First-principles data

PBEsol predicts that CaNi₄Zn [F4̄3m] has a cell volume of 314.9 Å³ and a number of formula units Z of 4.
HISS predicts that hcp indium has a cell volume V (2 atoms) of 53.00 Å³ and a volume per atom of 26.50 Å³.
r2SCAN predicts that YSbO₄ [C2/c] has a unit cell volume (Z = 8) of 596.6 Å³ and a volume per atom of 12.43 Å³.
r2SCAN gives SrRh [Cmcm] a volume of the conventional unit cell (Z = 4) of 220.6 Å³ and a volume per atom of 27.58 Å³.
r2SCAN predicts that LaGd₁₅Bi₁₆O₄₈ [R3] has a unit cell volume (hexagonal axes) of 3830 Å³, a number of formula units Z of 3 and a volume per atom of 15.96 Å³.
PBE gives CdNaO₂ [P4/mmm] a volume of the conventional unit cell of 51.62 Å³ and a number of atoms in the cell of 4.
PBEsol gives In₂GaAlSb₄ [P3m1] a cell volume (8 atoms) of 254.1 Å³.
PBEsol predicts that ScTe₂ [Immm] has a volume of the unit cell (12 atoms) of 311.1 Å³.
r2SCAN gives MgZrSe₂ [P6₃/mmc] a volume of the conventional unit cell (8 atoms) of 161.8 Å³.
MACE-MPA-0 (machine-learned potential) predicts that bismuth tantalate [Cmmm] has a unit cell volume (12 atoms) of 174.7 Å³ and a volume per atom of 14.56 Å³.
LDA gives PbSnTi₂O₆ [P4/mmm] a unit cell volume (10 atoms) of 117.4 Å³ and a volume per atom of 11.74 Å³.
r2SCAN gives Ti₅Mo [Amm2] a volume of the conventional unit cell (12 atoms) of 202.0 Å³ and a volume per atom of 16.83 Å³.
r2SCAN gives WRe2N [P3m1] a conventional cell volume (4 atoms) of 50.00 Å³.
PBEsol predicts that Zr₆CuGaGe [P6̄] has a unit cell volume (Z = 1) of 175.1 Å³ and a volume per atom of 19.46 Å³.
PBEsol gives Nb4Co4SnPb3 [P-43m] a unit-cell volume of 211.2 Å³, a number of formula units Z of 1 and a volume per atom of 17.60 Å³.
PBEsol gives ScHfN₂ [P4/mmm] a volume of the unit cell of 44.74 Å³ and a number of formula units Z of 1.
PET-OMat-S (machine-learned potential) predicts that HfZrC₂ [Fd3̄m] has a unit cell volume of 818.7 Å³ and a number of formula units Z of 16.
PBEsol gives calcium pyrovanadate [P1̄] a unit cell volume of 286.3 Å³ and a number of atoms in the cell of 22.
r2SCAN gives L12 Pd₃Pt a cell volume of 60.07 Å³ and a number of atoms in the cell of 4.
PBEsol predicts that Fe₂Ni₂Al [R3̄m] has a unit-cell volume (hexagonal axes, Z = 3) of 168.7 Å³ and a volume per atom of 11.25 Å³.
PBEsol predicts that Hf₂Ti₃Fe [R3̄m] has a volume of the unit cell (hexagonal axes) of 299.1 Å³, a number of atoms in the cell of 18 and a volume per atom of 16.62 Å³.
r2SCAN predicts that LiLuPb [Pnma] has a unit cell volume of 270.7 Å³ and a number of atoms in the cell of 12.
PBEsol predicts that La4Cs4Se3STe4 [R3m] has a conventional cell volume (hexagonal axes) of 1807 Å³, a number of formula units Z of 3 and a volume per atom of 37.65 Å³.
r2SCAN predicts that Ni6RuPt5 [Pmmm] has a unit cell volume of 156.7 Å³ and a number of formula units Z of 1.
EAM (force field) predicts that PtCu₂Al [P2/m] (remark: doubtful: it relaxed to a cell whose proportions differ from the given one's by over 8%) has a volume of the unit cell (Z = 1) of 52.38 Å³ and a volume per atom of 13.10 Å³.
PBEsol gives Hf₄ZrTi₂IrSi₈ [Pm] a conventional cell volume of 252.5 Å³ and a number of formula units Z of 1.
MACE-MPA-0 (machine-learned potential) gives Ba₂TiNbS₆ [P3̄m1] a volume of the conventional unit cell of 237.3 Å³, a number of atoms in the cell of 10 and a volume per atom of 23.73 Å³.
PBEsol predicts that RbK3S2 [P-4m2] has a unit cell volume of 203.3 Å³ and a number of formula units Z of 1.
r2SCAN predicts that RhGaS [Pmn2₁] has a cell volume (Z = 2) of 97.35 Å³.
r²SCAN+rVV10 predicts that Ba₂SnGeN [P2₁/m] has a cell volume (10 atoms) of 288.0 Å³.
r²SCAN+U gives gadolinium orthoferrite [P6₃cm] a unit-cell volume (30 atoms) of 387.6 Å³ and a volume per atom of 12.92 Å³.
r2SCAN predicts that Na₅SbO₅ [C2/m] has a conventional cell volume of 284.9 Å³ and a number of atoms in the cell of 22.